Calculated properties

tetragonal Sr₂CaAsCl₃ (P4/mmm, No. 123) by r2SCAN+rVV10 -> minimum Ca–As interatomic distance 2.93 Å, minimum Sr–Cl interatomic distance 2.93 Å
monoclinic YAl₇N₈ (Cm, No. 8), temperature: 600 K by DFT (r2SCAN) -> κ_lat (a axis) 17 W/m·K, phonon thermal conductivity along b 19 W/m·K, lattice part of the thermal conductivity along c 18 W/m·K
tetragonal Mo₂CrSi (P4₂/mmc, No. 131) by DFT (r2SCAN) -> ρλ product along the least favorable axis 11.8 ×10⁻¹⁶ Ω m²
Nb2GeC MAX phase (P63/mmc) by DFT (r2SCAN) -> lowest zone-center optical phonon frequency (negative if imaginary) 104.5 cm-1
Ba2EuIrO6 (C2/m) by DFT (r2SCAN) -> DOS(E_F) (with SOC) 0.20 per eV per atom
cubic MgHfIrAl (F4̄3m, No. 216), temperature: 300 K by DFT (r2SCAN) -> lattice thermal conductivity κ_L 8.8 W/m·K, monoisotopic lattice thermal conductivity 8.9 W/m·K, lattice thermal conductivity at a crystallite size of 100 nm 5.9 W/m·K, phononic thermal diffusivity 3.8 mm²/s, C_V per unit volume 2.31 MJ/(m³ K), anharmonic linewidth/frequency (heat-capacity-weighted, %) 0.95
Sr4Pd5Zn3 (P-6m2), In substituting for Zn (site 2 of 2), 1 in 9 by DFT (r2SCAN) -> substitutional energy -0.1 eV
BaCu3P3 (Pm-3n) by DFT (r2SCAN) -> volume 19 Å^3/atom
rhombohedral ScInS₂ (R3m, No. 160) by DFT (r2SCAN) -> effective hole mass parallel to the ab plane 0.79 mₑ, hole effective mass along the c axis 0.16 mₑ
hexagonal CaF₂ (calcium difluoride) (P6̄2m, No. 189) by DFT (r2SCAN) -> incompressibility 98 GPa [measured: CaF2 (cubic, Fm-3m): bulk modulus 88 GPa (polycrystal, 293 K)]
cubic Ti₄TaIr₃ (Im3̄m, No. 229) by DFT (r2SCAN) -> modulus of rigidity (G) 81 GPa, Young's modulus of elasticity 216 GPa
Ba4Bi3SbO12 (C2/m) by HSE06 with spin–orbit coupling -> ratio of electrical conductivity to relaxation time at 900 K without doping 0.0030 ×10¹⁸ per Ω m s
tetragonal Ca₂Pd₄InGe₃ (P4̄m2, No. 115) by DFT (r2SCAN) -> average atomic basin volume of calcium from Bader analysis 14.1 Å³, average atomic basin volume of palladium from Bader analysis 22.1 Å³, average atomic basin volume of indium from Bader analysis 19.9 Å³, average atomic basin volume of germanium from Bader analysis 19.4 Å³
SrLaO2(O2) (Cm), (100) surface, ending in O over Sr, from the bulk band edges by hybrid DFT (HSE06) -> surface electron affinity (EA) 2.5 eV
rhombohedral Li₂ZrTeO₆ (R3, No. 146) by DFT (r2SCAN) -> E above hull 0.0 meV/atom, cohesive energy 5.12 eV per atom, mass per unit volume 5.10 g/cm^3, DFT+SOC formation energy -2.294 eV per atom
orthorhombic Sc₆PdGa₅ (Cmmm, No. 65) by DFT (r2SCAN) -> average interband contribution to Im(ε) in the 800–2500 nm range 30
tetragonal Tb₂BiO₂ (I4/mmm, No. 139) by DFT (r2SCAN) -> DOS within ~0.2 eV of E_F 0.659 states/eV per atom, spin polarisation of the electronic states near the Fermi level -81.86 %, maximum site-projected spin moment 5.868 μ_B
anti-bixbyite trimagnesium dinitride, Cu incorporated on the Mg sublattice (CuMg), in the growth regime where the defect forms most readily by r2SCAN with HSE06 band edges (remark: further charges may be stable) -> energy of formation for net charge 0 with the electron chemical potential at the VBM 2.37 eV, energy of formation for net charge -1 with the electron chemical potential at the VBM 4.00 eV
orthorhombic Sr₄FePtO₈ (Cmmm, No. 65) by r2SCAN+U -> 1D u_rms(Sr) at 0 K 0.040 Å, 1D u_rms(Fe) at 0 K 0.037 Å, 1D u_rms(Pt) at 0 K 0.025 Å, 1D u_rms(O) at 0 K 0.063 Å
monoclinic FeRu₃Pt₈ (C2/m, No. 12) by DFT (r2SCAN) (remark: not the ground state; doubtful) -> DOS within ~0.4 eV of E_F 0.963 states/eV per atom, ΔH_mix relative to RuPt₂ (I4/mmm) and FePt₂ (I4/mmm) -9.625 meV/atom
tetragonal BaSr₂Hf₂O₇ (I4/mmm, No. 139) by DFT (r2SCAN) -> avg. Bader charge (Ba) 1.57 e, avg. Bader charge (Sr) 1.60 e, avg. Bader charge (Hf) 2.66 e, avg. Bader charge (O) -1.44 e
La2Ru2Si2B (C2/m) by DFT (r2SCAN) -> average interband contribution to Im(ε) in the 800–2500 nm range 21
VFe4Sn (F-43m) by DFT (r2SCAN) -> vanadium site moment -2.15 μ_B, iron site moment 2.82 μ_B
TiRh5As (P4/mmm) by DFT (r2SCAN) (remark: metallic, and in good metals electrons carry most of the heat) -> bulk-to-shear modulus ratio 2.10, speed of sound (longitudinal) 6.00 km s⁻¹, transverse acoustic velocity 3.24 km s⁻¹, average sound speed v_avg 3.62 km s⁻¹, θ_Debye 440 K, amorphous limit of the lattice thermal conductivity 1.2 W/m·K